DFT results

Al$_{5}$Ag$_{3}$IrRu [Cm] by HSE06 -> density of states within about 0.2 eV of the Fermi energy 0.260 states/eV per atom
HfTiSe4 [P2/m], -1% biaxial strain in the (100) plane by optB88-vdW -> density of states within about 0.2 eV of the Fermi energy 0.189 states/eV per atom, strain energy E$_{s}$ 2.020 meV atom⁻¹, half-trace of the in-plane stress tensor (compression negative) -1.327 GPa
SnIn$_{2}$CuSr [I4mm], on the lattice of SrAgIn2Sn by r²SCAN+rVV10 -> density of states within about 0.2 eV of the Fermi energy 0.214 states/eV per atom
YNiGa [P63/mmc] by LDA (remark: doubtful) -> density of states within about 0.2 eV of the Fermi energy 0.745 states/eV per atom
Ti2ZrS3Se3 [P3m1], at 2 GPa by rVV10 -> density of states within about 0.2 eV of the Fermi energy 0.258 states/eV per atom
Ni$_{2}$IrWGe$_{2}$ [P4mm] by HSE06 -> density of states within about 0.2 eV of the Fermi energy 0.478 states/eV per atom
BiSb$_{3}$S$_{3}$Te$_{3}$ [Imm2] by r2SCAN -> density of states within about 0.2 eV of the Fermi energy 0.533 states/eV per atom
Ru$_{2}$Mo, (0001)-oriented film, about 13 Å thick, with Ni for the outermost Ru by vdW-DF3-opt1 -> density of states within about 0.2 eV of the Fermi energy 0.899 states/eV per atom
Zr3Te5Se [R3] by r²SCAN+SOC -> density of states within about 0.2 eV of the Fermi energy 0.228 states/eV per atom
Heusler GaNi$_{2}$Ta by r²SCAN+SOC -> density of states within about 0.2 eV of the Fermi energy 0.525 states/eV per atom
ZnPd2In [P4/mmm] by PBEsol -> density of states within about 0.2 eV of the Fermi energy 0.436 states/eV per atom, Fermi velocity averaged over the Fermi surface 6.502 10⁵ m/s, Voigt–Reuss–Hill shear modulus 42.63 GPa, Hill-averaged Young's modulus 116.9 GPa, Poisson's ratio (Voigt–Reuss–Hill average) 0.371, longitudinal wave speed c$_{L}$ in a polycrystal 4.439 km s⁻¹
MoTi$_{3}$ [I4/mmm] by v2-sregTM (remark: doubtful: the average over energy may be far from the value at the Fermi level itself, and can even change the other way) -> density of states within about 0.2 eV of the Fermi energy 1.433 states/eV per atom
SrLi$_{2}$In$_{2}$P$_{2}$ [R-3m], on the lattice of Na2Li2SrP2 by HSE06 -> density of states within about 0.2 eV of the Fermi energy 0.257 states/eV per atom
CoRuHfSc [F-43m] by WC -> density of states within about 0.2 eV of the Fermi energy 0.432 states/eV per atom, Fermi velocity averaged over the Fermi surface 3.779 10⁵ m/s
IrRu$_{2}$W [P4/mmm] by BEEF-vdW -> density of states within about 0.2 eV of the Fermi energy 0.735 states/eV per atom, Fermi velocity averaged over the Fermi surface 4.698 10⁵ m/s, ħω_p (directional average) 6.033 eV, intraband plasma frequency ω$_{p}$ (E ∥ ab) 6.057 eV, free-carrier plasma energy in the c direction 5.985 eV, ⟨ρλ⟩ (orientational average) 7.644 10⁻¹⁶ Ω m²
V$_{2}$NbSi [Ama2] by AM05 -> density of states within about 0.2 eV of the Fermi energy 1.341 states/eV per atom
Zr4P3O [Cmmm] by MS-PBEl -> density of states within about 0.2 eV of the Fermi energy 0.519 states/eV per atom
CuZnYSi$_{2}$ [I-4m2] by PBEsol -> density of states within about 0.2 eV of the Fermi energy 0.309 states/eV per atom, Voigt–Reuss–Hill shear modulus 54.07 GPa, Hill-averaged Young's modulus 139.9 GPa, C$_{11}$ 190.5 GPa, C$_{12}$ 51.98 GPa, C$_{13}$ 86.92 GPa
SnCuPd$_{2}$ [P4/mmm], at 6 GPa by rev-vdW-DF2 -> density of states within about 0.2 eV of the Fermi energy 0.384 states/eV per atom, Fermi velocity averaged over the Fermi surface 7.042 10⁵ m/s
Al$_{6}$RhGe$_{2}$(10-10) surface [P-62m], 11.6 Å film by r²SCAN+SOC -> density of states within about 0.2 eV of the Fermi energy 0.284 states/eV per atom
Al$_{6}$ScY$_{2}$ [P6/mmm], on the lattice of Y2ScGa6 by LDA (VWN) (remark: doubtful) -> density of states within about 0.2 eV of the Fermi energy 0.548 states/eV per atom
Co$_{4}$Ag [I4/m], +3% biaxial strain in the (001) plane by PBEsol -> density of states within about 0.2 eV of the Fermi energy 1.011 states/eV per atom, spin polarisation in the vicinity of the Fermi level -69.73 %, largest atomic spin magnetic moment 1.659 μB, MAE per atom (> 0 for easy axis) 0.015 meV atom⁻¹, K$_{u}$ 0.199 MJ/m³, μ$_{orb}$ of the most magnetic element 0.083 μB
Al, (10-11) film, about 11 Å thick, with Co for the outermost Al by WC -> density of states within about 0.2 eV of the Fermi energy 0.485 states/eV per atom
Ru$_{6}$Nb$_{2}$B(1 1 1) surface [Fm-3m], 9.1 Å film by r²SCAN+D3(BJ)-ATM -> density of states within about 0.2 eV of the Fermi energy 1.003 states/eV per atom